Simulation summary

[r²SCAN] Sc2Mg2Ti (space group I4/mmm): elongation of the equilibrium shape = 1, flatness of the equilibrium shape = 1.36, share of the equilibrium shape on its main form of face = 33 %, mean surface energy of the equilibrium shape = 1.069 J/m², formation energy of a 5 nm particle = 0.180 eV per atom, sphericity of the equilibrium shape = 0.91
[r²SCAN] rock-salt scandium arsenide (space group #225): elongation of the equilibrium shape = 1, flatness of the equilibrium shape = 1, mean surface energy of the equilibrium shape = 0.744 J/m², formation energy of a 5 nm particle = -1.451 eV per atom
[r2SCAN+rVV10] monoclinic BaCu₃Sb₂ (space group #12): elongation of the equilibrium shape = 1.08, flatness of the equilibrium shape = 1.15, share of the equilibrium shape on its main form of face = 15 %, mean surface energy of the equilibrium shape = 0.778 J/m², formation energy of a 5 nm particle = -0.282 eV per atom, sphericity of the equilibrium shape = 0.95
[r²SCAN] tetragonal Er₅TlGa₂ (space group #140): elongation of the equilibrium shape = 1, flatness of the equilibrium shape = 1.04, share of the equilibrium shape on its main form of face = 27 %, mean surface energy of the equilibrium shape = 1.25 J/m², sphericity of the equilibrium shape = 0.97